At the band alignment in G0W0 (on r2SCAN's bands) level, the (010) face of KBi5Nb4O18 (Cm, #8) (remark: from the mean of two faces 2.6 eV apart) shows a surface IP (G0W0) of 6.63 eV and an EA (G0W0, most stable surface) of 2.40 eV.
At the r2SCAN level, K2NbSi6O15 (P-1, #2) shows an E above hull of 0.0 meV per atom, an E_coh of 6.19 eV per atom and a volumetric mass density of 2.92 g/cm3.
At the r2SCAN level, a random substitutional alloy of SrAgRhGe2 (I4/mmm, #139) shows a mean separation between nearest-neighbor silver and germanium atoms of 2.63 Å and a mean separation between nearest-neighbor rhodium and germanium atoms of 2.48 Å.
According to r2SCAN0, a neutral O interstitial in Ba2SrV2O8 (R-3m) (26-atom cell) (remark: doubtful) has a calculated widest DOS gap near the Fermi level E_F of 3.251 eV.